Within PBEsol+DMFT, V<sub>2</sub>MoTe<sub>6</sub> (C2/m) is found to have a Sommerfeld coefficient of 6.741 mJ/(mol K²).
Within r2SCAN, Y3Mg8 (R-3m) is found to have an E_above_hull of 23 meV per atom, an E<sub>coh</sub> of 2.44 eV per atom, a Fermi-level density of states of 0.50 per eV per atom, an unrenormalized Sommerfeld coefficient γ<sub>0</sub> of 12.9 mJ/(mol K²) and a crystallographic density D<sub>x</sub> of 2.79 g cm⁻³.
a (110)-oriented MnFeAl surface (I4mm) (slab thickness = 9.4 Å) was studied in PBEsol+DMFT, where its Sommerfeld coefficient equals 30.30 mJ/(mol K²).
Within r2SCAN+U, ZnCr<sub>3</sub>(SO<sub>4</sub>)<sub>6</sub> (R3) is found to have an E_above_hull of 18 meV per atom, a Fermi-level density of states of 0.20 per eV per atom, an unrenormalized Sommerfeld coefficient γ<sub>0</sub> of 16.0 mJ/(mol K²) and a crystallographic density D<sub>x</sub> of 3.12 g cm⁻³.
Ti3Zn (Pmmn) was studied in r2SCAN, where its E_above_hull equals 34 meV per atom, its E<sub>coh</sub> equals 3.98 eV per atom, its Fermi-level density of states equals 0.65 per eV per atom, its unrenormalized Sommerfeld coefficient γ<sub>0</sub> equals 6.08 mJ/(mol K²) and its crystallographic density D<sub>x</sub> equals 5.35 g cm⁻³.
Within PBEsol+DMFT, NiIn2 (I4/mcm) is found to have a Sommerfeld coefficient of 3.234 mJ/(mol K²).
Zr<sub>6</sub>ZnAs<sub>2</sub> (P-62m) was studied in r2SCAN, where its E_above_hull equals 21 meV per atom, its E<sub>coh</sub> equals 5.37 eV per atom, its Fermi-level density of states equals 0.56 per eV per atom, its unrenormalized Sommerfeld coefficient γ<sub>0</sub> equals 11.88 mJ/(mol K²) and its crystallographic density D<sub>x</sub> equals 7.01 g cm⁻³.
IrCo<sub>3</sub>Ni (Imm2) ((010) in-plane biaxial strain of +2%) was studied in PBEsol+DMFT, where its Sommerfeld coefficient equals 59.60 mJ/(mol K²).
Within r2SCAN, Y<sub>5</sub>Ge<sub>4</sub> (Cmce) is found to have an E_above_hull of 10 meV per atom, an E<sub>coh</sub> of 5.01 eV per atom, a Fermi-level density of states of 0.43 per eV per atom, an unrenormalized Sommerfeld coefficient γ<sub>0</sub> of 9.09 mJ/(mol K²) and a crystallographic density D<sub>x</sub> of 5.57 g cm⁻³.
Within r2SCAN, KH<sub>3</sub>PO<sub>3</sub>F (P2<sub>1</sub>/c) is found to have a C<sub>V</sub> at 50 K of 40.5 J/(mol K), a C<sub>V</sub> at 100 K of 72.0 J/(mol K), a C<sub>V</sub> at 200 K of 101.7 J/(mol K), a C<sub>V</sub> at 298 K of 122.4 J/(mol K), a C<sub>V</sub> at 600 K of 167.4 J/(mol K) and a C<sub>V</sub> at 1000 K of 194.4 J/(mol K).
Ba2CoAuN (P4/mmm) (+1% biaxial strain in the (001) plane, other dimensions held) was studied in PBEsol+DMFT, where its Sommerfeld coefficient equals 38.555 mJ/(mol K²).
SnBrCl (Pnma) was studied in r2SCAN+rVV10, where its C<sub>V</sub> at 50 K equals 39.3 J/(mol K), its C<sub>V</sub> at 100 K equals 60.3 J/(mol K), its C<sub>V</sub> at 200 K equals 70.5 J/(mol K), its C<sub>V</sub> at 298 K equals 72.9 J/(mol K), its C<sub>V</sub> at 600 K equals 74.4 J/(mol K) and its C<sub>V</sub> at 1000 K equals 74.7 J/(mol K).